DFT results

According to r2SCAN, a random solid solution of SrNbxTi1−xO3 (x = 0.75) (No. 221) has an average first-neighbour Nb–O interatomic distance of 2.02 Å and an average first-neighbour Ti–O interatomic distance of 1.99 Å.
According to r2SCAN+rVV10, a random solid solution of CdSnxGe1−xAs2 (x = 0.65) (No. 122) has an average first-neighbour Sn–As interatomic distance of 2.61 Å and an average first-neighbour Ge–As interatomic distance of 2.45 Å.